Calculated properties

formula & symmetry & theory & result \\
\hline
IrRhV2 & P4/mmm & r²SCAN & average QTAIM atomic volume of V 9.5 Å^3; average QTAIM atomic volume of Rh 16.4 Å^3; average QTAIM atomic volume of Ir 19.0 Å^3 \\
Al5P3NSb & R3m & PBEsol & electronic DOS in a window of about ±0.2 eV centered on the Fermi energy 0.082 states/eV per atom \\